First-principles data

- cubic Eu2Ru2O7 [Fd-3m, cubic]: r²SCAN formation energy -2.16 eV/atom